Calculated properties

A15 trichromium silicide, Ge<sub>Cr</sub>, on 1 of 24 sublattice sites
functional: GGA-PBEsol
energy of substitution: 1.97 eV